DFT results

At the AM05 level, CuAu-ordered Ga2SbAs (space group P-4m2) shows a conventional cell volume of 102.8 Å³, a number of formula units Z of 1 and a volume per atom of 25.70 Å³.

At the r2SCAN+rVV10 level, KGe3As3 (space group Pbam) shows a cell volume V of 739.2 Å³, a number of atoms in the cell of 28 and a volume per atom of 26.40 Å³.